Computed values

- ZrTi2N3 in I4/mmm, tetragonal: DFT-PBEsol unit cell volume 123.2 Å³, number of formula units Z 2, volume per atom 10.27 Å³
- Pb7Sn in P3m1, trigonal: PET-OMat-S (machine-learned potential) unit cell volume 341.1 Å³, number of atoms in the cell 8
- SrBi2IrO6 in P2_1/c, monoclinic: DFT-r2SCAN conventional cell volume (Z = 2) 296.2 Å³, volume per atom 14.81 Å³
- Ni2GaAs in Pmn2_1, orthorhombic: DFT-PBE conventional cell volume 110.5 Å³, number of atoms in the cell 8
- ZrNbI5 in P-1: r²SCAN+D4 unit cell volume (Z = 2) 482.6 Å³
- Sc5SeS4 in Immm, orthorhombic: r²SCAN+SOC unit cell volume 364.1 Å³, number of formula units Z 2
- Sn2PbSi5 in Cmm2, orthorhombic: GFN1-xTB (tight binding) unit cell volume 410.1 Å³, number of formula units Z 2
- BaLa2Cu in P-3m1: DFT-HSE06 conventional cell volume 160.1 Å³, number of atoms in the cell 4, volume per atom 40.04 Å³
- MgGa2O4 in R3m, rhombohedral: DFT-r2SCAN unit-cell volume (hexagonal axes, 42 atoms) 430.1 Å³, volume per atom 10.24 Å³
- gamma''-NbNi3 in I4/mmm, tetragonal: DFT-PBEsol unit-cell volume (Z = 2) 95.13 Å³, volume per atom 11.89 Å³
- Hf3AlN in Cmcm, orthorhombic: DFT-r2SCAN volume of the unit cell (Z = 4) 332.4 Å³, volume per atom 16.62 Å³
- Zr2CSn MAX phase: DFT-PBEsol unit cell volume 140.9 Å³, number of atoms in the cell 8